Computed values

Q: What does r2SCAN+rVV10 give for In4GeS3 (Pmmn)?
A: The reflectivity at 450 nm is 37 %, the reflectivity at 550 nm is 35 %, the reflectivity at 633 nm is 36 % and the reflectivity at 650 nm is 36 %.

Task: estimate the r²SCAN result for ZrCuSi (I4/mmm).
Answer: unscreened intraband plasma energy 4.19 eV, minimum unscreened plasma energy over polarizations 3.99 eV, position of the lowest plasmon resonance 17.63 eV, total solar absorptance of an opaque surface 50 %, daylight transmittance of a 10 nm film 23 % and spectral extent of optical hyperbolicity 0.00 eV